| Crystal | Space group | System | Functional | Result |
|---|---|---|---|---|
| orthorhombic Co2PdPtGe2 | Amm2 | double counting: fixed, bands: r2scan, kelvin: 600 | r2SCAN+DMFT at 600 K with a fixed double counting | magnetic ions' share of the states at the poorer edge of the gap by DMFT, taken as 0 if there is no gap or a wide band sets it 0.00 % |
| orthorhombic LaNb2O6 | Pnma | double counting: following, bands: pbesol, kelvin: 600 | PBEsol+DMFT at 600 K | magnetic ions' share of the states at the poorer edge of the gap by DMFT, taken as 0 if there is no gap or a wide band sets it 0.00 % |
| cubic Fe7AlN2 | Fm-3m | double counting: fixed, bands: r2scan, kelvin: 600 | r2SCAN+DMFT at 600 K with a fixed double counting | magnetic ions' share of the states at the poorer edge of the gap by DMFT, taken as 0 if there is no gap or a wide band sets it 0.00 %; mean lasting moment of the Fe atoms by DMFT 1.20 μB |
| tetragonal Ti2NbAl5 | P4/mbm | double counting: fixed, bands: r2scan, kelvin: 600 | r2SCAN+DMFT at 600 K with a fixed double counting | magnetic ions' share of the states at the poorer edge of the gap by DMFT, taken as 0 if there is no gap or a wide band sets it 0.00 % |
| orthorhombic ZrIrSi | Pnma | - | PBEsol+DMFT at 600 K with a fixed double counting | magnetic ions' share of the states at the poorer edge of the gap by DMFT, taken as 0 if there is no gap or a wide band sets it 0.00 % |
| monoclinic Ti2V2O7 | C2/m | - | r2SCAN+DMFT at 600 K | magnetic ions' share of the states at the poorer edge of the gap by DMFT, taken as 0 if there is no gap or a wide band sets it 40 % |
| CuAl2-type FeGe2 | - | double counting: fixed, kelvin: 600 | r2SCAN+DMFT at 600 K with a fixed double counting | magnetic ions' share of the states at the poorer edge of the gap by DMFT, taken as 0 if there is no gap or a wide band sets it 0.00 % |
| orthorhombic HfV2O6 | Pbcn | double counting: following, bands: pbesol, kelvin: 600 | PBEsol+DMFT at 600 K | magnetic ions' share of the states at the poorer edge of the gap by DMFT, taken as 0 if there is no gap or a wide band sets it 0.00 % |
| tetragonal CuMg4O5 | I4/mmm | - | r2SCAN+DMFT at 600 K | magnetic ions' share of the states at the poorer edge of the gap by DMFT, taken as 0 if there is no gap or a wide band sets it 48 % |
| tetragonal LaThCo4B4 | P4/mmm | double counting: fixed, bands: pbesol, kelvin: 600 | PBEsol+DMFT at 600 K with a fixed double counting | magnetic ions' share of the states at the poorer edge of the gap by DMFT, taken as 0 if there is no gap or a wide band sets it 0.00 % |
| tetragonal MoMn3Al2Ge2 | P-4m2 | double counting: fixed, kelvin: 600 | r2SCAN+DMFT at 600 K with a fixed double counting | magnetic ions' share of the states at the poorer edge of the gap by DMFT, taken as 0 if there is no gap or a wide band sets it 0.00 % |
| orthorhombic Mn2Al9 | Cmcm | - | r2SCAN+DMFT at 600 K with a fixed double counting | magnetic ions' share of the states at the poorer edge of the gap by DMFT, taken as 0 if there is no gap or a wide band sets it 0.00 % |
| Ti5Te6 | C2/c | double counting: fixed, bands: r2scan, kelvin: 600 | r2SCAN+DMFT at 600 K with a fixed double counting | magnetic ions' share of the states at the poorer edge of the gap by DMFT, taken as 0 if there is no gap or a wide band sets it 0.00 % |
| cubic Cr6TcOs | Pm-3 | double counting: fixed, kelvin: 600 | PBEsol+DMFT at 600 K with a fixed double counting | magnetic ions' share of the states at the poorer edge of the gap by DMFT, taken as 0 if there is no gap or a wide band sets it 0.00 % |
| orthorhombic Ti2Si2O7 | Fdd2 | - | r2SCAN+DMFT at 600 K | magnetic ions' share of the states at the poorer edge of the gap by DMFT, taken as 0 if there is no gap or a wide band sets it 92 % |
| cubic Ti6AuSb | Pm-3 | - | PBEsol+DMFT at 600 K with a fixed double counting | magnetic ions' share of the states at the poorer edge of the gap by DMFT, taken as 0 if there is no gap or a wide band sets it 0.00 % |